First-principles data

Formula  Functional  d_min (film–substrate) [Å]
cubic CaS(100)/cubic Cu3TaSe4(100) stack  r2SCAN+rVV10  2.19